DFT results

With r²SCAN+rVV10, we obtain for stannite ZnCu2SiTe4 [I-42m] a (s11 + s12) at T = 0 K of 13.5 1/TPa, an elastic compliance S13 at 0 K of -7.81 1/TPa and an elastic compliance S33 at 0 K of 21.2 1/TPa.

Calculations on orthorhombic SiSe2 with r²SCAN+rVV10 yield an elastic compliance S11 at 0 K of 183 1/TPa, an elastic compliance S22 at 0 K of 206.8 1/TPa, an elastic compliance S33 at 0 K of 10.9 1/TPa, an elastic compliance S12 at 0 K of -154.3 1/TPa, an elastic compliance S13 at 0 K of 11.7 1/TPa and an elastic compliance S23 at 0 K of -14.4 1/TPa.